When C16H15Cl2NO2S (P-1, no. 2) is calculated with r2SCAN+rVV10, the magnitude of CQ(S) is 8.60 MHz and the highest-frequency S NQR line is 4.32 MHz. We ran DFT (r2SCAN) on Y4GeAs2S (P2/m, no. 10) and found that its magnitude of CQ(S) is 2.01 MHz and its highest-frequency S NQR line is 1.07 MHz. We ran r2SCAN+rVV10 on cesium magnesium iodide (P63/mmc, no. 194) and found that its magnitude of CQ(Mg) is 0.398 MHz, its highest-frequency Mg NQR line is 0.119 MHz, its EFG tensor eigenvalue Vzz for I is -15.9 ×10²¹ V/m², its η of the EFG at I is 0.48, its magnitude of CQ(I) is 265 MHz and its highest-frequency I NQR line is 76.3 MHz. When Y2CoNiSi4 (Amm2, no. 38) is calculated with DFT (r2SCAN), the magnitude of CQ(Ni) is 2.26 MHz and the highest-frequency Ni NQR line is 1.14 MHz. When (C4H4N2)(C2I2F4) (P-1) is calculated with r2SCAN+rVV10, the magnitude of CQ(I) is 2085 MHz and the highest-frequency I NQR line is 625 MHz. When NaTlNiCl6 (P-31c, no. 163) is calculated with r2SCAN+U+rVV10, the magnitude of CQ(Cl) is 24.9 MHz and the highest-frequency Cl NQR line is 13.3 MHz. We ran r2SCAN+rVV10 on NaBiIn4S8 (R3m, no. 160) and found that its magnitude of CQ(Bi) is 101 MHz and its highest-frequency Bi NQR line is 16.9 MHz. We ran DFT (r2SCAN) on magnesium tantalate (Pmn21, no. 31) and found that its magnitude of CQ(Ta) is 654 MHz and its highest-frequency Ta NQR line is 133 MHz. When rhombohedral cobalt hexafluorozirconate is calculated with r2SCAN+U, the magnitude of CQ(Zr) is 1.17 MHz, the highest-frequency Zr NQR line is 0.350 MHz, the EFG tensor eigenvalue Vzz for F is 6.81 ×10²¹ V/m² and the η of the EFG at F is 0.04. We ran r2SCAN+U+rVV10 on CsHg2TiI8 (P-1) and found that its magnitude of CQ(Ti) is 22.5 MHz and its highest-frequency Ti NQR line is 4.82 MHz. When Ni2CuSi4 (R-3m, no. 166) is calculated with DFT (r2SCAN), the magnitude of CQ(Cu) is 33.4 MHz and the highest-frequency Cu NQR line is 16.7 MHz. We ran DFT (r2SCAN) on GdCoSi3 (I4mm, no. 107) and found that its magnitude of CQ(Co) is 18.1 MHz and its highest-frequency Co NQR line is 3.87 MHz. We ran DFT (r2SCAN) on ScHfSb2 (R-3m, no. 166) and found that its magnitude of CQ(Hf) is 281 MHz, its highest-frequency Hf NQR line is 60.3 MHz, its EFG tensor eigenvalue Vzz for Sb is -0.50 ×10²¹ V/m², its η of the EFG at Sb is 0.00, its magnitude of CQ(Sb) is 6.55 MHz and its highest-frequency Sb NQR line is 1.97 MHz. We ran DFT (r2SCAN) on Ra(OH)Br (Pnma, no. 62) and found that its magnitude of CQ(Br) is 19.6 MHz and its highest-frequency Br NQR line is 11.2 MHz. We ran DFT (r2SCAN) on Ca2CuSn (P4/mmm, no. 123) and found that its magnitude of CQ(Cu) is 8.77 MHz, its highest-frequency Cu NQR line is 4.38 MHz, its EFG tensor eigenvalue Vzz for Sn is -20.3 ×10²¹ V/m² and its η of the EFG at Sn is 0.00. When La3Mg3IrPd2 (P-62m) is calculated with DFT (r2SCAN), the magnitude of CQ(Mg) is 5.03 MHz, the highest-frequency Mg NQR line is 1.50 MHz, the EFG tensor eigenvalue Vzz for Pd is 8.73 ×10²¹ V/m², the η of the EFG at Pd is 0.00, the magnitude of CQ(Pd) is 139 MHz and the highest-frequency Pd NQR line is 41.8 MHz.